Ba3Ga2HfO8 (P-3m1)
functional: r2SCAN
bulk modulus: 107 GPa

B13C2(0001)/Ba3P2O8(0001)
functional: r²SCAN+rVV10
remark: this method failed a lab check: work of separation
work of separation: 0.97 J/m2

HfZrAg (I4mm)
functional: PBEsol
wavenumber of the lowest-lying optical phonon at the Brillouin zone centre (negative if imaginary): 111.8 cm^-1
phonon-limited in-plane resistivity ρ_ab at 300 K: 23.18 micro-ohm cm
phonon-limited resistivity along the c axis at 300 K: 16.93 micro-ohm cm
λ: 0.272
conduction-electron mean free path at 300 K: 9.330 nm

Fe7Pt6 (R-3m, no. 166), N_i defect
functional: r2SCAN
N binding energy (one added atom): -1.78 eV
excess volume of the cell with one added N atom over the pristine cell: 11.0 Å³
total magnetic moment of the cell with one extra N atom relative to the pristine cell: -0.17 μ_B

Ta2Mo3Fe (R-3m)
functional: r2SCAN
theoretical VBM–CBM gap: 0.00 eV

Ca3Pd2Ga3Ge (P31m)
functional: WC
DOS near E_F (about ±0.4 eV): 0.402 states/eV per atom

Y5Bi4Sb (Immm, no. 71)
functional: r²SCAN+rVV10
elastic stiffness constant C44: 25.7 GPa
elastic stiffness constant C55: 65.4 GPa
elastic stiffness constant C66: 25.8 GPa

HgCd2O3 (R-3m, no. 166), O_i defect
functional: HSE06
ε(0/+) − E_v: 0.54 eV
E_c − ε(0/+): 0.78 eV

RhPd3Bi8 (R-3, no. 148)
functional: r²SCAN+rVV10
formation enthalpy: -0.19 eV/atom

CaDy3Ni6P6O2 (Pmma)
functional: r²SCAN, with independent particles
Im(ñ) of the film at 193 nm: 1.26
thin-film refractive index (n) at λ = 193 nm: 2.16

CaNi6Al12 (R-3m, no. 166)
functional: r2SCAN
mean Bader atomic volume of calcium: 15.2 Å³
mean Bader atomic volume of nickel: 25.8 Å³
mean Bader atomic volume of aluminum: 9.6 Å³

NbCdI4 (C2/m, no. 12)
functional: r²SCAN+D3(BJ)
wavenumber of the lowest-lying optical phonon at the Brillouin zone centre (negative if imaginary): 47.74 cm^-1

rhombohedral LaAlO3, migration of the zinc interstitial, doubly positive
functional: r2SCAN
E_mig for 3D diffusion: 1.01 eV

RbTl2F3 (Pmc21, no. 26)
functional: r²SCAN+rVV10
energy above the convex hull: 37 meV per atom
energy of cohesion: 3.56 eV/atom
theoretical density: 7.33 g/cm^3
SOC-corrected formation energy: -2.141 eV/atom

Y2CuInS4 (Cmcm, no. 63)
functional: r2SCAN
V_zz(Y): 0.81 ×10²¹ V/m²
quadrupole asymmetry parameter for yttrium: 0.86
V_zz(Cu): -1.98 ×10²¹ V/m²
quadrupole asymmetry parameter for copper: 0.76
size of the Cu NMR quadrupolar coupling C_Q: 10.5 MHz
highest-frequency Cu NQR line: 5.75 MHz

RbLaCdTe3 (Cmcm, no. 63)
functional: r²SCAN+rVV10
V/N: 37.4 Å3/atom